Simulation summary

orthorhombic PbZrO3(001) (distorted by relaxation) on top of cubic Rh(100) by r2SCAN+rVV10 (remark: an idealized interface; this method failed its lab check) → clamped-ion inverse interface capacitance -1.2 m²/F, ΔEOT in the optical (ion-clamped) limit -0.4 Å
P41212 SiO2(001) on Fm-3m TaN(100) by r2SCAN+rVV10 (remark: an idealized interface; this method failed its lab check) → clamped-ion inverse interface capacitance 0.6 m²/F, ΔEOT in the optical (ion-clamped) limit 0.2 Å
cubic SrF2(111) on top of 1L SnS2 by r2SCAN+rVV10 (remark: an idealized interface; this method failed its lab check) → clamped-ion inverse interface capacitance 9.5 m²/F, ΔEOT in the optical (ion-clamped) limit 3.3 Å
monoclinic Al2O3(100) on top of cubic Au(100) by r2SCAN+rVV10 (remark: an idealized interface; this method failed its lab check) → clamped-ion inverse interface capacitance 3.0 m²/F, ΔEOT in the optical (ion-clamped) limit 1.1 Å